Simulation summary

With VASP (PBEsol with hybrid band edges), we obtain for sodium-doped SnS with a dopant concentration of 10^19.65 cm⁻³, annealed at 250 °C after growth at 250 °C, an anion share of 1 and a hydrogen partial pressure of 10^−2 bar (remark: hydrogen from H2 or its compound with the anion, whichever gives it the lower chemical potential; in holes, at the solubility limit) a log10 of the doping limit in cm⁻³ of 19.51.

With HSE06 defect energies in mass action, we obtain for the 4H polytype of SiC containing 10^18.25 Al dopant atoms/cm³ after 1300 °C growth in a 10^−1 bar hydrogen ambient with anion share 1 followed by annealing at 1200 °C (remark: hydrogen from H2 or its compound with the anion, whichever gives it the lower chemical potential; in holes, at the solubility limit) a log10 of the doping limit in cm⁻³ of 17.67.

With VASP (PBEsol with hybrid band edges), we obtain for MoSe2:As (N_As = 10^18 cm⁻³, T_growth = 1100 °C, anion share = 0.1) (remark: in holes, at the solubility limit) a log10 of the doping limit in cm⁻³ of 17.88.

With our DFT code (r2SCAN), we obtain for GaSb with 46% GaAs, doped with 10^19.62 cm⁻³ Be, grown at 700 °C with anion share 0.59 (remark: in holes, at the solubility limit) a log10 of the doping limit in cm⁻³ of 20.54.

With VASP (PBEsol with hybrid band edges), we obtain for WSe2 with 15% MoSe2, doped with 10^20.67 cm⁻³ Nb, grown at 1075 °C with anion share 0.84 (remark: in holes, at the solubility limit) a log10 of the doping limit in cm⁻³ of 20.70.

With VASP (PBEsol), we obtain for a crystal of CuInSe2 grown at anion share 0.8, copper share 0.5 and a temperature of 950 °C, with zinc doping of 10^18 per cm³ (remark: in holes, at the solubility limit) a log10 of the doping limit in cm⁻³ of 20.86.

With VASP (PBEsol with hybrid band edges), we obtain for BP, doped with 10^18.87 cm⁻³ Be, grown at 1100 °C with anion share 0.4 (remark: in holes, at the solubility limit) a log10 of the doping limit in cm⁻³ of 18.79.

Calculations on Ga-doped Ge (10^16.7 cm⁻³) grown at 900 °C with VASP (PBEsol with hybrid band edges) (remark: in holes, at the solubility limit) yield a log10 of the doping limit in cm⁻³ of 20.67.

Calculations on ZnTe, doped with 10^17 cm⁻³ Sb and 10^17.5 cm⁻³ S, grown at 900 °C with anion share 0.1 with VASP (PBEsol) (remark: in holes, at the solubility limit) yield a log10 of the doping limit in cm⁻³ of 19.87.

With our DFT code (r2SCAN), we obtain for GaP with 38% GaAs, doped with 10^19.3 cm⁻³ Be, grown at 1000 °C with anion share 0.5 and 10^−1 bar of hydrogen, annealed at 550 °C (remark: in holes, at the solubility limit) a log10 of the doping limit in cm⁻³ of 20.51.

With VASP (PBEsol), we obtain for BAs:Be (N_Be = 10^17.9 cm⁻³, T_growth = 700 °C, anion share = 0.9) (remark: in holes, at the solubility limit) a log10 of the doping limit in cm⁻³ of 19.44.

With HSE06 defect energies in mass action, we obtain for Al/Ge co-doped 4H-SiC (N_Al = 10^20.4 cm⁻³, N_Ge = 10^19.8 cm⁻³, T_growth = 2200 °C, anion share = 0.9) (remark: in holes, at the solubility limit) a log10 of the doping limit in cm⁻³ of 19.36.

Calculations on SnS:Na,Pb ([Na] = 10^19.43 cm⁻³, [Pb] = 10^19.4 cm⁻³) grown at 200 °C with anion share 1 with VASP (PBEsol with hybrid band edges) (remark: in holes, at the solubility limit) yield a log10 of the doping limit in cm⁻³ of 19.28.

With our DFT code (r2SCAN, Freysoldt), we obtain for silicon-doped AlGaN alloy (81% Al, doping level 10^19.1 cm^-3, growth conditions T = 1050 °C and Δμ(N) = −0.1 eV) (remark: the most electrons that any dose of the donor gives) a log10 of the doping limit in cm⁻³ of 16.59.